r²SCAN+rVV10 gives RbAuH2F8 (C2/m) a Bader volume averaged over Rb sites of 26.2 Å³, a Bader volume averaged over Au sites of 11.3 Å³, a Bader volume averaged over H sites of 1.1 Å³ and a Bader volume averaged over F sites of 15.4 Å³. r²SCAN gives SrPt4Tl (F-43m) a Bader volume averaged over Sr sites of 15.8 Å³, a Bader volume averaged over Pt sites of 19.7 Å³ and a Bader volume averaged over Tl sites of 20.9 Å³. r²SCAN+U+rVV10 predicts that TiCl3 (C2/c) has a Bader volume averaged over Ti sites of 9.5 Å³ and a Bader volume averaged over Cl sites of 28.9 Å³. r²SCAN gives Na2LiTlF6 (P21/c) a Bader volume averaged over Na sites of 8.2 Å³, a Bader volume averaged over Li sites of 3.1 Å³, a Bader volume averaged over Tl sites of 14.8 Å³ and a Bader volume averaged over F sites of 15.1 Å³. r²SCAN+rVV10 gives C8H9N3S (P2_1) a Bader volume averaged over C sites of 9.7 Å³, a Bader volume averaged over H sites of 5.5 Å³, a Bader volume averaged over N sites of 13.5 Å³ and a Bader volume averaged over S sites of 24.9 Å³. r²SCAN predicts that Sc2MnFeGe2C (Cm) has a Bader volume averaged over Sc sites of 10.9 Å³, a Bader volume averaged over Mn sites of 12.2 Å³, a Bader volume averaged over Fe sites of 12.8 Å³, a Bader volume averaged over Ge sites of 21.8 Å³ and a Bader volume averaged over C sites of 14.0 Å³. r²SCAN gives CaRhB4 (Cmmm) a Bader volume averaged over Ca sites of 10.8 Å³, a Bader volume averaged over Rh sites of 14.6 Å³ and a Bader volume averaged over B sites of 8.8 Å³. r²SCAN+U gives Ba2YCr3O8 (P4/mmm) a Bader volume averaged over Ba sites of 20.6 Å³, a Bader volume averaged over Y sites of 12.1 Å³, a Bader volume averaged over Cr sites of 8.4 Å³ and a Bader volume averaged over O sites of 12.3 Å³. r²SCAN gives LaSc2Zn9 (R-3m) a Bader volume averaged over La sites of 22.2 Å³, a Bader volume averaged over Sc sites of 12.6 Å³ and a Bader volume averaged over Zn sites of 17.6 Å³. r²SCAN+rVV10 predicts that La8Bi3As3 (C2) has a Bader volume averaged over La sites of 25.5 Å³, a Bader volume averaged over Bi sites of 41.9 Å³ and a Bader volume averaged over As sites of 33.9 Å³. r²SCAN+rVV10 gives Ba2LaGeSe5 (Cmc21) a Bader volume averaged over Ba sites of 27.5 Å³, a Bader volume averaged over La sites of 22.4 Å³, a Bader volume averaged over Ge sites of 18.0 Å³ and a Bader volume averaged over Se sites of 36.1 Å³. r²SCAN predicts that SrCuGaAl (R3m) has a Bader volume averaged over Sr sites of 21.4 Å³, a Bader volume averaged over Cu sites of 23.9 Å³, a Bader volume averaged over Ga sites of 27.7 Å³ and a Bader volume averaged over Al sites of 15.9 Å³. r²SCAN+rVV10 predicts that Fr2U3S8 (C2/m) has a Bader volume averaged over Fr sites of 44.2 Å³, a Bader volume averaged over U sites of 19.1 Å³ and a Bader volume averaged over S sites of 34.2 Å³. r²SCAN predicts that Ti5MoZn2 (I4/mmm) has a Bader volume averaged over Ti sites of 12.6 Å³, a Bader volume averaged over Mo sites of 25.9 Å³ and a Bader volume averaged over Zn sites of 19.7 Å³. r²SCAN+U gives CuFeP2O7 (P1) a Bader volume averaged over Cu sites of 10.7 Å³, a Bader volume averaged over Fe sites of 9.3 Å³, a Bader volume averaged over P sites of 2.7 Å³ and a Bader volume averaged over O sites of 13.6 Å³. r²SCAN+rVV10 gives K3SmTb2S6 (C2/m) a Bader volume averaged over K sites of 20.7 Å³, a Bader volume averaged over Sm sites of 17.8 Å³, a Bader volume averaged over Tb sites of 16.3 Å³ and a Bader volume averaged over S sites of 33.2 Å³.